Calculated properties

Ba3(AsO4)2 (tribarium diarsenate) in R-3m, n-type conduction / HSE06 with spin–orbit coupling / S at carrier concentration 1e+18 cm⁻³ and T = 900 K -522 μV K⁻¹ / S at carrier concentration 1e+19 cm⁻³ and T = 900 K -325 μV K⁻¹ / S at carrier concentration 1e+20 cm⁻³ and T = 900 K -146 μV K⁻¹
α-strontium carbodiimide in Pnma, n-type conduction / HSE06 with spin–orbit coupling / S at carrier concentration 1e+18 cm⁻³ and T = 900 K -586 μV K⁻¹ / S at carrier concentration 1e+19 cm⁻³ and T = 900 K -388 μV K⁻¹ / S at carrier concentration 1e+20 cm⁻³ and T = 900 K -198 μV K⁻¹ / S at carrier concentration 1e+21 cm⁻³ and T = 900 K -60 μV K⁻¹
Ga2 S1 Te2 in Imm2, n-type conduction / HSE06 with spin–orbit coupling / S at carrier concentration 1e+18 cm⁻³ and T = 900 K -650 μV K⁻¹ / S at carrier concentration 1e+19 cm⁻³ and T = 900 K -453 μV K⁻¹ / S at carrier concentration 1e+20 cm⁻³ and T = 900 K -269 μV K⁻¹ / S at carrier concentration 1e+21 cm⁻³ and T = 900 K -128 μV K⁻¹
Mg1 Se4 Y2 in Fd-3m, n-type conduction / r2SCAN with spin–orbit coupling / S at carrier concentration 1e+18 cm⁻³ and T = 900 K -526 μV K⁻¹ / S at carrier concentration 1e+19 cm⁻³ and T = 900 K -331 μV K⁻¹ / S at carrier concentration 1e+20 cm⁻³ and T = 900 K -156 μV K⁻¹
Tl2PbZrS4 in C2/c, electrons / HSE06 with spin–orbit coupling / S at carrier concentration 1e+18 cm⁻³ and T = 900 K -514 μV K⁻¹ / S at carrier concentration 1e+19 cm⁻³ and T = 900 K -319 μV K⁻¹ / S at carrier concentration 1e+20 cm⁻³ and T = 900 K -152 μV K⁻¹
fluorite hafnium(IV) oxide, n-type conduction / HSE06 with spin–orbit coupling / S at carrier concentration 1e+18 cm⁻³ and T = 900 K -733 μV K⁻¹ / S at carrier concentration 1e+19 cm⁻³ and T = 900 K -535 μV K⁻¹ / S at carrier concentration 1e+20 cm⁻³ and T = 900 K -340 μV K⁻¹ / S at carrier concentration 1e+21 cm⁻³ and T = 900 K -168 μV K⁻¹
Ca4Se3S in P4/mmm, holes / r2SCAN with spin–orbit coupling / S at carrier concentration 1e+18 cm⁻³ and T = 900 K 638 μV K⁻¹ / S at carrier concentration 1e+19 cm⁻³ and T = 900 K 440 μV K⁻¹ / S at carrier concentration 1e+20 cm⁻³ and T = 900 K 248 μV K⁻¹ / S at carrier concentration 1e+21 cm⁻³ and T = 900 K 99 μV K⁻¹
Bi4 Ca1 O9 in P2/c, n-type conduction / HSE06 with spin–orbit coupling / S at carrier concentration 1e+18 cm⁻³ and T = 900 K -694 μV K⁻¹ / S at carrier concentration 1e+19 cm⁻³ and T = 900 K -496 μV K⁻¹ / S at carrier concentration 1e+20 cm⁻³ and T = 900 K -302 μV K⁻¹ / S at carrier concentration 1e+21 cm⁻³ and T = 900 K -130 μV K⁻¹
LiTa3O8 in P21/c, electrons / HSE06 with spin–orbit coupling / S at carrier concentration 1e+18 cm⁻³ and T = 900 K -784 μV K⁻¹ / S at carrier concentration 1e+19 cm⁻³ and T = 900 K -586 μV K⁻¹ / S at carrier concentration 1e+20 cm⁻³ and T = 900 K -388 μV K⁻¹ / S at carrier concentration 1e+21 cm⁻³ and T = 900 K -194 μV K⁻¹
Ba1 P3 Pt2 in P21/c, n-type conduction / HSE06 with spin–orbit coupling / S at carrier concentration 1e+18 cm⁻³ and T = 900 K 16 μV K⁻¹ / S at carrier concentration 1e+19 cm⁻³ and T = 900 K -151 μV K⁻¹ / S at carrier concentration 1e+20 cm⁻³ and T = 900 K -287 μV K⁻¹ / S at carrier concentration 1e+21 cm⁻³ and T = 900 K -111 μV K⁻¹
B1 Ca2 F1 N2 in Pnma, p-type conduction / r2SCAN with spin–orbit coupling / S at carrier concentration 1e+18 cm⁻³ and T = 900 K 672 μV K⁻¹ / S at carrier concentration 1e+19 cm⁻³ and T = 900 K 474 μV K⁻¹ / S at carrier concentration 1e+20 cm⁻³ and T = 900 K 278 μV K⁻¹ / S at carrier concentration 1e+21 cm⁻³ and T = 900 K 106 μV K⁻¹
benitoite-type BaTiSi3O9, n-type conduction / HSE06 with spin–orbit coupling (remark: The electrons are so heavy that they may hop rather than move in bands, which the calculation assumes) / S at carrier concentration 1e+18 cm⁻³ and T = 900 K -871 μV K⁻¹ / S at carrier concentration 1e+19 cm⁻³ and T = 900 K -672 μV K⁻¹ / S at carrier concentration 1e+20 cm⁻³ and T = 900 K -474 μV K⁻¹ / S at carrier concentration 1e+21 cm⁻³ and T = 900 K -273 μV K⁻¹
ZnC4N6 (Zn(dca)2) in Pnma, p-type conduction / HSE06 with spin–orbit coupling (remark: The holes are so heavy that they may hop rather than move in bands, which the calculation assumes) / S at carrier concentration 1e+18 cm⁻³ and T = 900 K 859 μV K⁻¹ / S at carrier concentration 1e+19 cm⁻³ and T = 900 K 661 μV K⁻¹ / S at carrier concentration 1e+20 cm⁻³ and T = 900 K 462 μV K⁻¹ / S at carrier concentration 1e+21 cm⁻³ and T = 900 K 262 μV K⁻¹
Li4 N6 Si2 Sr3 in C2/m, n-type conduction / r2SCAN with spin–orbit coupling / S at carrier concentration 1e+18 cm⁻³ and T = 900 K -648 μV K⁻¹ / S at carrier concentration 1e+19 cm⁻³ and T = 900 K -450 μV K⁻¹ / S at carrier concentration 1e+20 cm⁻³ and T = 900 K -255 μV K⁻¹ / S at carrier concentration 1e+21 cm⁻³ and T = 900 K -91 μV K⁻¹
Ge3 La1 Ti1 in P63/mmc, p-type conduction / r2SCAN with spin–orbit coupling (remark: The undoped crystal's own electrons and holes change the coefficient by 10 μV/K or more up to 10²¹ per cm³ at 300 K, up to 10²¹ at 600 K and up to 10²¹ at 900 K, and the second set's often at heavier doping and lower temperature too. Those values, of which some even have their sign reversed, hang on the overlap, and on giving electrons and holes the same relaxation time. HSE06 gives these bands no gap) / S at carrier concentration 1e+18 cm⁻³ and T = 900 K -14 μV K⁻¹ / S at carrier concentration 1e+19 cm⁻³ and T = 900 K -13 μV K⁻¹ / S at carrier concentration 1e+20 cm⁻³ and T = 900 K -13 μV K⁻¹ / S at carrier concentration 1e+21 cm⁻³ and T = 900 K -7 μV K⁻¹
Ti3O3N2 in Cm, electrons / HSE06 with spin–orbit coupling / S at carrier concentration 1e+18 cm⁻³ and T = 900 K -693 μV K⁻¹ / S at carrier concentration 1e+19 cm⁻³ and T = 900 K -495 μV K⁻¹ / S at carrier concentration 1e+20 cm⁻³ and T = 900 K -298 μV K⁻¹ / S at carrier concentration 1e+21 cm⁻³ and T = 900 K -109 μV K⁻¹
MoO2F2 (molybdenum dioxydifluoride) in Cmcm, p-type conduction / r2SCAN with spin–orbit coupling / S at carrier concentration 1e+18 cm⁻³ and T = 900 K 761 μV K⁻¹ / S at carrier concentration 1e+19 cm⁻³ and T = 900 K 563 μV K⁻¹ / S at carrier concentration 1e+20 cm⁻³ and T = 900 K 364 μV K⁻¹ / S at carrier concentration 1e+21 cm⁻³ and T = 900 K 167 μV K⁻¹
Ag3PS4 (silver orthothiophosphate) in Pmn21, n-type conduction / HSE06 with spin–orbit coupling / S at carrier concentration 1e+18 cm⁻³ and T = 900 K -465 μV K⁻¹ / S at carrier concentration 1e+19 cm⁻³ and T = 900 K -272 μV K⁻¹ / S at carrier concentration 1e+20 cm⁻³ and T = 900 K -112 μV K⁻¹
O5 Pr2 S2 Ti2 in I4/mmm, n-type conduction / HSE / S at carrier concentration 1e+18 cm⁻³ and T = 900 K -667 μV K⁻¹ / S at carrier concentration 1e+19 cm⁻³ and T = 900 K -469 μV K⁻¹ / S at carrier concentration 1e+20 cm⁻³ and T = 900 K -271 μV K⁻¹ / S at carrier concentration 1e+21 cm⁻³ and T = 900 K -91 μV K⁻¹
defect chalcopyrite magnesium gallium selenide, p-type conduction / r2SCAN with spin–orbit coupling / S at carrier concentration 1e+18 cm⁻³ and T = 900 K 743 μV K⁻¹ / S at carrier concentration 1e+19 cm⁻³ and T = 900 K 545 μV K⁻¹ / S at carrier concentration 1e+20 cm⁻³ and T = 900 K 348 μV K⁻¹ / S at carrier concentration 1e+21 cm⁻³ and T = 900 K 167 μV K⁻¹
full-Heusler Fe2NbAl in Fm-3m, p-type conduction / r2SCAN with spin–orbit coupling (remark: The undoped crystal's own electrons and holes change the coefficient by 10 μV/K or more up to 10¹⁸ per cm³ at 600 K and up to 10²⁰ at 900 K, and the second set's often at heavier doping and lower temperature too. Those values hang on the gap, and on giving electrons and holes the same relaxation time) / S at carrier concentration 1e+18 cm⁻³ and T = 900 K 118 μV K⁻¹ / S at carrier concentration 1e+19 cm⁻³ and T = 900 K 230 μV K⁻¹ / S at carrier concentration 1e+20 cm⁻³ and T = 900 K 358 μV K⁻¹ / S at carrier concentration 1e+21 cm⁻³ and T = 900 K 208 μV K⁻¹
Ag2 Ge1 Hg1 Se2 Te2 in C2, p-type conduction / HSE06 with spin–orbit coupling / S at carrier concentration 1e+18 cm⁻³ and T = 900 K -64 μV K⁻¹ / S at carrier concentration 1e+19 cm⁻³ and T = 900 K 388 μV K⁻¹ / S at carrier concentration 1e+20 cm⁻³ and T = 900 K 260 μV K⁻¹ / S at carrier concentration 1e+21 cm⁻³ and T = 900 K 123 μV K⁻¹
Ca1 F6 Se1 in R-3, n-type conduction / HSE06 with spin–orbit coupling / S at carrier concentration 1e+18 cm⁻³ and T = 900 K -821 μV K⁻¹ / S at carrier concentration 1e+19 cm⁻³ and T = 900 K -622 μV K⁻¹ / S at carrier concentration 1e+20 cm⁻³ and T = 900 K -424 μV K⁻¹ / S at carrier concentration 1e+21 cm⁻³ and T = 900 K -225 μV K⁻¹
Sc2S3 (discandium trisulfide) in Fddd, p-type conduction / r2SCAN with spin–orbit coupling / S at carrier concentration 1e+18 cm⁻³ and T = 900 K 680 μV K⁻¹ / S at carrier concentration 1e+19 cm⁻³ and T = 900 K 486 μV K⁻¹ / S at carrier concentration 1e+20 cm⁻³ and T = 900 K 292 μV K⁻¹ / S at carrier concentration 1e+21 cm⁻³ and T = 900 K 121 μV K⁻¹
B2 K1 O6 Sb1 in Cc, n-type conduction / HSE06 with spin–orbit coupling / S at carrier concentration 1e+18 cm⁻³ and T = 900 K -580 μV K⁻¹ / S at carrier concentration 1e+19 cm⁻³ and T = 900 K -382 μV K⁻¹ / S at carrier concentration 1e+20 cm⁻³ and T = 900 K -195 μV K⁻¹ / S at carrier concentration 1e+21 cm⁻³ and T = 900 K -63 μV K⁻¹
BaS2 (barium disulfide) in C2/c, n-type conduction / HSE06 with spin–orbit coupling / S at carrier concentration 1e+18 cm⁻³ and T = 900 K -766 μV K⁻¹ / S at carrier concentration 1e+19 cm⁻³ and T = 900 K -568 μV K⁻¹ / S at carrier concentration 1e+20 cm⁻³ and T = 900 K -369 μV K⁻¹ / S at carrier concentration 1e+21 cm⁻³ and T = 900 K -167 μV K⁻¹
KClO4 in Pnma, holes / HSE06 with spin–orbit coupling (remark: The holes are so heavy that they may hop rather than move in bands, which the calculation assumes) / S at carrier concentration 1e+18 cm⁻³ and T = 900 K 920 μV K⁻¹ / S at carrier concentration 1e+19 cm⁻³ and T = 900 K 721 μV K⁻¹ / S at carrier concentration 1e+20 cm⁻³ and T = 900 K 523 μV K⁻¹ / S at carrier concentration 1e+21 cm⁻³ and T = 900 K 325 μV K⁻¹
grumiplucite (Bi2HgS4) in C2/m, p-type conduction / r2SCAN with spin–orbit coupling (remark: The undoped crystal's own electrons and holes change the coefficient by 10 μV/K or more up to 10¹⁸ per cm³ at 900 K, and the second set's often at heavier doping and lower temperature too. Those values hang on the gap, and on giving electrons and holes the same relaxation time. r2SCAN usually makes a gap too narrow. HSE06 gives these bands a gap of 1.35 eV) / S at carrier concentration 1e+18 cm⁻³ and T = 900 K 582 μV K⁻¹ / S at carrier concentration 1e+19 cm⁻³ and T = 900 K 537 μV K⁻¹ / S at carrier concentration 1e+20 cm⁻³ and T = 900 K 347 μV K⁻¹ / S at carrier concentration 1e+21 cm⁻³ and T = 900 K 184 μV K⁻¹
cubic CsSrCl3 in Pm-3m, holes / HSE06 with spin–orbit coupling / S at carrier concentration 1e+18 cm⁻³ and T = 900 K 845 μV K⁻¹ / S at carrier concentration 1e+19 cm⁻³ and T = 900 K 647 μV K⁻¹ / S at carrier concentration 1e+20 cm⁻³ and T = 900 K 448 μV K⁻¹ / S at carrier concentration 1e+21 cm⁻³ and T = 900 K 251 μV K⁻¹
Cu2 Hg1 O4 in I41/a, p-type conduction / r2SCAN with spin–orbit coupling (remark: The undoped crystal's own electrons and holes change the coefficient by 10 μV/K or more up to 10²⁰ per cm³ at 600 K and up to 10²¹ at 900 K, and the second set's often at heavier doping and lower temperature too. Those values, of which some even have their sign reversed, hang on the gap, and on giving electrons and holes the same relaxation time. r2SCAN usually makes a gap too narrow. HSE06 gives these bands a gap of 1.58 eV) / S at carrier concentration 1e+18 cm⁻³ and T = 900 K -226 μV K⁻¹ / S at carrier concentration 1e+19 cm⁻³ and T = 900 K -212 μV K⁻¹ / S at carrier concentration 1e+20 cm⁻³ and T = 900 K -4 μV K⁻¹ / S at carrier concentration 1e+21 cm⁻³ and T = 900 K 247 μV K⁻¹
La1 O12 Y7 in I212121, n-type conduction / HSE06 with spin–orbit coupling / S at carrier concentration 1e+18 cm⁻³ and T = 900 K -561 μV K⁻¹ / S at carrier concentration 1e+19 cm⁻³ and T = 900 K -364 μV K⁻¹ / S at carrier concentration 1e+20 cm⁻³ and T = 900 K -177 μV K⁻¹ / S at carrier concentration 1e+21 cm⁻³ and T = 900 K -31 μV K⁻¹
Bi1 Ga1 Hf2 Ni2 in I-42d, n-type conduction / r2SCAN with spin–orbit coupling (remark: The undoped crystal's own electrons and holes change the coefficient by 10 μV/K or more up to 10¹⁹ per cm³ at 600 K and up to 10²⁰ at 900 K, and the second set's often at heavier doping and lower temperature too. Those values hang on the gap, and on giving electrons and holes the same relaxation time. HSE06 gives these bands a gap of 0.42 eV) / S at carrier concentration 1e+18 cm⁻³ and T = 900 K -108 μV K⁻¹ / S at carrier concentration 1e+19 cm⁻³ and T = 900 K -193 μV K⁻¹ / S at carrier concentration 1e+20 cm⁻³ and T = 900 K -284 μV K⁻¹ / S at carrier concentration 1e+21 cm⁻³ and T = 900 K -128 μV K⁻¹